Computed values

With r2SCAN, we obtain for TlPdRhF6 in #149 a Rh 4d PDOS per atom integrated over occupied states of 7.1, a Rh 4d-band center vs. VBM (occupied states) of -1.91 eV, a F 2p PDOS per atom integrated over occupied states of 5.6 and a F 2p-band center vs. VBM (occupied states) of -4.53 eV.